{"compound": "HfSc7As4", "space_group": "I-42m, #121", "method": "r²SCAN", "unit cell volume [Å³]": 476.9, "number of formula units Z": 2, "volume per atom [Å³]": 19.87}
{"compound": "Hg3S2Se", "space_group": "P3m1, #156", "method": "MACE-MPA-0 (machine-learned potential)", "unit cell volume (6 atoms) [Å³]": 170.4}
{"compound": "CuGaO2", "space_group": "Pna21", "method": "HSE06", "unit cell volume (Z = 4) [Å³]": 191.6}
{"compound": "Au5Ag", "space_group": "Cmmm", "method": "EAM (force field)", "unit cell volume [Å³]": 202.5, "number of atoms in the cell": 12, "volume per atom [Å³]": 16.87}